Calculated properties

r2SCAN predicts that AgMg4Sr5 [No. 123] has a unit cell volume of 352.9 Å³ and a number of atoms in the cell of 10.
vdW-DF3-opt2 predicts that ZrSiTe4 [Cmc21] has a unit cell volume (Z = 4) of 686.6 Å³ and a volume per atom of 28.61 Å³.
PET-MAD-S 1.6+D3(BJ) (machine-learned potential) gives chalcopyrite GaLiTe2 a unit cell volume (16 atoms) of 466.6 Å³.
rVV10 gives C10H4N2S2 [No. 14] a unit cell volume of 438.7 Å³ and a number of formula units Z of 2.
r2SCAN predicts that HgBaBO3 [No. 12] has a unit cell volume (24 atoms) of 436.8 Å³ and a volume per atom of 18.20 Å³.
PBEsol gives GaAuO2 [No. 194] a unit cell volume of 95.85 Å³, a number of formula units Z of 2 and a volume per atom of 11.98 Å³.
r²SCAN+U+rVV10 predicts that SnCrCs2Cl6 [No. 15] has a unit cell volume of 1190 Å³ and a number of atoms in the cell of 40.
PBE predicts that MgMoO4·H2O [No. 2] has a unit cell volume (Z = 2) of 221.4 Å³.